According to r2SCAN+rVV10, Au₂(Se₆)(AsF₆)₂ [P1̄, triclinic] has a NN As–F separation of 1.74 angstrom, a smallest selenium–selenium separation d_min of 2.36 angstrom and a NN Au–Se separation of 2.42 angstrom.